Simulation summary

amorphous Hf72Mg21Si7 oxide by r2SCAN with HSE06's shift (remark: a learned potential made the glass) -> theoretical Tauc gap 5.656 eV, refractive index at a wavelength of 633 nm 1.992
amorphous SnO2-WO3-In2O3 (molar ratio 76:19.8:4.2) by r2SCAN with HSE06's shift (remark: a learned potential made the glass) -> theoretical Tauc gap 3.034 eV, refractive index at a wavelength of 633 nm 2.018
amorphous Al55Hf26Ti19 oxide by r2SCAN with HSE06's shift (remark: a learned potential made the glass) -> theoretical Tauc gap 4.33 eV, refractive index at a wavelength of 633 nm 1.960
amorphous Si0.94Zr0.06O0.33N1.11 by r2SCAN with HSE06's shift (remark: a learned potential made the glass) -> theoretical Tauc gap 3.96 eV, refractive index at a wavelength of 633 nm 1.990
amorphous As41Te39Sb11Ge9 by r2SCAN with HSE06's shift (remark: a learned potential made the glass; this method failed a lab check: Tauc gap, between like materials) -> theoretical Tauc gap 0.655 eV
amorphous ZrO2-TiO2 (molar ratio 65:35) by r2SCAN with HSE06's shift (remark: a learned potential made the glass) -> theoretical Tauc gap 4.282 eV, refractive index at a wavelength of 633 nm 2.263
amorphous Se57Ge20Si16Sb7 by r2SCAN with HSE06's shift (remark: a learned potential made the glass; this method failed a lab check: Tauc gap, between like materials) -> theoretical Tauc gap 1.458 eV
amorphous Al74Zr16Nb10 oxide by r2SCAN with HSE06's shift (remark: a learned potential made the glass) -> theoretical Tauc gap 4.487 eV, refractive index at a wavelength of 633 nm 1.860
amorphous ZrO2-Ta2O5-BaO-La2O3 (molar ratio 66.7:18.2:12.1:3) by r2SCAN with HSE06's shift (remark: a learned potential made the glass) -> theoretical Tauc gap 4.872 eV, refractive index at a wavelength of 633 nm 2.132
amorphous Si0.68Al0.32O0.75N0.72 by r2SCAN with HSE06's shift (remark: a learned potential made the glass) -> theoretical Tauc gap 4.950 eV, refractive index at a wavelength of 633 nm 1.817
amorphous Se56S31As13 by r2SCAN with HSE06's shift (remark: a learned potential made the glass; this method failed a lab check: Tauc gap, between like materials) -> theoretical Tauc gap 1.763 eV
amorphous Se58Ge42 by r2SCAN with HSE06's shift (remark: a learned potential made the glass; this method failed a lab check: Tauc gap, between like materials) -> theoretical Tauc gap 1.28 eV
amorphous Nb2O5-La2O3-TiO2 (molar ratio 56.6:32.1:11.3) by r2SCAN with HSE06's shift (remark: a learned potential made the glass) -> theoretical Tauc gap 4.327 eV, refractive index at a wavelength of 633 nm 2.121
amorphous Zr91Hf9 oxide by r2SCAN with HSE06's shift (remark: a learned potential made the glass) -> theoretical Tauc gap 5.072 eV, refractive index at a wavelength of 633 nm 2.221
amorphous Sb45S31Ge18Se6 by r2SCAN with HSE06's shift (remark: a learned potential made the glass; this method failed a lab check: Tauc gap, between like materials) -> theoretical Tauc gap 0.649 eV
amorphous Ge47Te38As15 by r2SCAN with HSE06's shift (remark: a learned potential made the glass; this method failed a lab check: Tauc gap, between like materials) -> theoretical Tauc gap 0.305 eV